When Nb on Mo's site in Cs5BiMo4O16 (space group C2/c) (site 8f at 0.21 0.31 0.64) is calculated with r2SCAN with HSE06 band edges (remark: further charges may be stable), the zero-phonon line energy E_ZPL for capture of an electron by the defect with charge 0 is 3.37 eV, the lattice relaxation energy for electron capture by the 0 charge state is 0.99 eV, the average phonon energy for electron capture in charge state 0 is 62 meV, the classical electron capture barrier ΔEb (initial charge 0) is 1.42 eV, the emission maximum assuming radiative electron capture by a center of charge 0 is 2.38 eV and the PL band width W(300 K) for electron capture by the 0 state is 0.64 eV.
When interstitial Cd in CdSO4·H2O (space group P21/c) is calculated with r2SCAN with HSE06 band edges, the 0–0 transition energy for hole capture starting from charge state 0 is 3.65 eV, the Franck–Condon shift for hole capture at charge 0 is 1.81 eV, the mean phonon energy of the q → q + 1 hole-capture transition with q = 0 is 51 meV, the classical activation barrier to radiationless hole capture at a centre of charge 0 is 0.47 eV, the peak photon energy emitted if hole capture by the 0 charge state is radiative is 1.84 eV and the emission FWHM at 300 K for hole capture in charge state 0 is 0.82 eV.
We ran DFT-HSE06 on a Mg substitutional on Li in ordered LiTa₀.₁₂₅Nb₀.₈₇₅O₃ (space group R3) (at (0.17, 0.83, 0.33) on the 9b Wyckoff position) (remark: further charges may be stable) and found that its 0–0 transition energy for hole capture starting from charge state 0 is 4.52 eV, its Franck–Condon shift for hole capture at charge 0 is 0.65 eV, its mean phonon energy of the q → q + 1 hole-capture transition with q = 0 is 87 meV, its lower bound on the HR factor for hole capture at charge 0 is 7.5, its classical activation barrier to radiationless hole capture at a centre of charge 0 is 5.69 eV and its peak photon energy emitted if hole capture by the 0 charge state is radiative is 3.86 eV.
When an Yb substitutional on Na in β-GaNaO₂ is calculated with r2SCAN with HSE06 band edges (remark: further charges may be stable), the 0–0 transition energy for hole capture starting from charge state +1 is 2.49 eV, the Franck–Condon shift for hole capture at charge +1 is 0.70 eV, the mean phonon energy of the q → q + 1 hole-capture transition with q = +1 is 53 meV, the lower bound on the HR factor for hole capture at charge +1 is 13.1, the classical activation barrier to radiationless hole capture at a centre of charge +1 is 1.15 eV and the peak photon energy emitted if hole capture by the +1 charge state is radiative is 1.79 eV.
We ran r2SCAN with HSE06 band edges on the Zn vacancy in ordered Hg₀.₅Zn₀.₅S (space group P-4m2) (remark: further charges may be stable) and found that its 0–0 transition energy for hole capture starting from charge state +1 is 0.95 eV and its Franck–Condon shift for hole capture at charge +1 is 1.26 eV.
When a S interstitial in β-GeS₂ is calculated with r2SCAN+rVV10 with HSE06 band edges, the zero-phonon line energy E_ZPL for capture of an electron by the defect with charge +1 is 2.90 eV, the lattice relaxation energy for electron capture by the +1 charge state is 0.45 eV, the average phonon energy for electron capture in charge state +1 is 37 meV, the lower bound on the HR factor for electron capture at charge +1 is 12.1, the classical electron capture barrier ΔEb (initial charge +1) is 3.31 eV and the emission maximum assuming radiative electron capture by a center of charge +1 is 2.45 eV.
We ran r2SCAN with HSE06 band edges on V on Mg's site in Mg6Se5S (space group C2/m) (site 4i at 0.26 0 0.75) and found that its zero-phonon line energy E_ZPL for capture of an electron by the defect with charge +1 is 1.77 eV, its lattice relaxation energy for electron capture by the +1 charge state is 0.42 eV, its average phonon energy for electron capture in charge state +1 is 28 meV, its lower bound on the HR factor for electron capture at charge +1 is 15.1, its classical electron capture barrier ΔEb (initial charge +1) is 1.07 eV and its emission maximum assuming radiative electron capture by a center of charge +1 is 1.35 eV.
We ran r2SCAN+rVV10 with HSE06 band edges on F on the O site in SnB₂O₃F₂ (space group P31m) (remark: further charges may be stable) and found that its 0–0 transition energy for hole capture starting from charge state 0 is 4.16 eV, its Franck–Condon shift for hole capture at charge 0 is 1.17 eV, its mean phonon energy of the q → q + 1 hole-capture transition with q = 0 is 63 meV, its lower bound on the HR factor for hole capture at charge 0 is 18.4, its classical activation barrier to radiationless hole capture at a centre of charge 0 is 1.93 eV and its peak photon energy emitted if hole capture by the 0 charge state is radiative is 3.00 eV.
We ran r2SCAN with HSE06 band edges on the Sn vacancy in perovskite SnBaO₃ and found that its 0–0 transition energy for hole capture starting from charge state 0 is 1.32 eV, its Franck–Condon shift for hole capture at charge 0 is 0.80 eV, its mean phonon energy of the q → q + 1 hole-capture transition with q = 0 is 20 meV, its lower bound on the HR factor for hole capture at charge 0 is 39.8, its classical activation barrier to radiationless hole capture at a centre of charge 0 is 0.08 eV and its peak photon energy emitted if hole capture by the 0 charge state is radiative is 0.52 eV.
When a N substitutional on O in MgGeO₃ ilmenite is calculated with r2SCAN with HSE06 band edges (remark: further charges may be stable), the 0–0 transition energy for hole capture starting from charge state -1 is 3.01 eV, the Franck–Condon shift for hole capture at charge -1 is 1.16 eV, the mean phonon energy of the q → q + 1 hole-capture transition with q = -1 is 66 meV, the lower bound on the HR factor for hole capture at charge -1 is 17.6, the classical activation barrier to radiationless hole capture at a centre of charge -1 is 0.74 eV and the peak photon energy emitted if hole capture by the -1 charge state is radiative is 1.85 eV.
When a Se interstitial in Sc₃YSe₆ (space group P2₁/m) is calculated with r2SCAN with HSE06 band edges (remark: further charges may be stable), the zero-phonon line energy E_ZPL for capture of an electron by the defect with charge +2 is 0.79 eV, the lattice relaxation energy for electron capture by the +2 charge state is 0.36 eV, the average phonon energy for electron capture in charge state +2 is 17 meV, the lower bound on the HR factor for electron capture at charge +2 is 21.1, the classical electron capture barrier ΔEb (initial charge +2) is 0.12 eV and the emission maximum assuming radiative electron capture by a center of charge +2 is 0.42 eV.
We ran DD-RSH-CAM on the Se vacancy in 2H-WSe₂ and found that its 0–0 transition energy for hole capture starting from charge state -1 is 1.19 eV, its Franck–Condon shift for hole capture at charge -1 is 0.12 eV, its mean phonon energy of the q → q + 1 hole-capture transition with q = -1 is 17 meV, its lower bound on the HR factor for hole capture at charge -1 is 7.0, its classical activation barrier to radiationless hole capture at a centre of charge -1 is 2.37 eV and its peak photon energy emitted if hole capture by the -1 charge state is radiative is 1.07 eV.
We ran r2SCAN+rVV10 with HSE06 band edges on the N vacancy in Cs₂SnN₆H₁₂ (space group P-3) and found that its 0–0 transition energy for hole capture starting from charge state 0 is 3.10 eV, its Franck–Condon shift for hole capture at charge 0 is 1.39 eV, its mean phonon energy of the q → q + 1 hole-capture transition with q = 0 is 48 meV, its lower bound on the HR factor for hole capture at charge 0 is 29.1, its classical activation barrier to radiationless hole capture at a centre of charge 0 is 0.53 eV and its peak photon energy emitted if hole capture by the 0 charge state is radiative is 1.71 eV.
We ran r2SCAN with HSE06 band edges on an O interstitial in LN-type TiZnO₃ and found that its zero-phonon line energy E_ZPL for capture of an electron by the defect with charge -1 is 2.54 eV, its lattice relaxation energy for electron capture by the -1 charge state is 1.34 eV, its average phonon energy for electron capture in charge state -1 is 67 meV, its lower bound on the HR factor for electron capture at charge -1 is 20.0, its classical electron capture barrier ΔEb (initial charge -1) is 0.27 eV and its emission maximum assuming radiative electron capture by a center of charge -1 is 1.19 eV.
We ran r2SCAN with HSE06 band edges on a Nd substitutional on Li in HfLi₂O₃ (space group C2/c) (4e (0, 0.24, 0.25)) and found that its 0–0 transition energy for hole capture starting from charge state +1 is 5.07 eV, its Franck–Condon shift for hole capture at charge +1 is 1.06 eV, its mean phonon energy of the q → q + 1 hole-capture transition with q = +1 is 60 meV, its lower bound on the HR factor for hole capture at charge +1 is 17.6, its classical activation barrier to radiationless hole capture at a centre of charge +1 is 3.80 eV and its peak photon energy emitted if hole capture by the +1 charge state is radiative is 4.01 eV.
When Pd on Ti's site in rutile TiO2 (space group P42/mnm) is calculated with r2SCAN with HSE06 band edges (remark: further charges may be stable), the 0–0 transition energy for hole capture starting from charge state -1 is 2.00 eV, the Franck–Condon shift for hole capture at charge -1 is 0.77 eV, the mean phonon energy of the q → q + 1 hole-capture transition with q = -1 is 80 meV, the lower bound on the HR factor for hole capture at charge -1 is 9.6, the classical activation barrier to radiationless hole capture at a centre of charge -1 is 0.50 eV and the peak photon energy emitted if hole capture by the -1 charge state is radiative is 1.24 eV.